BiGaO3 (space group I4/m) was studied in optB86b-vdW, where its unit-cell volume equals 544.8 Å³ and its number of formula units Z equals 8.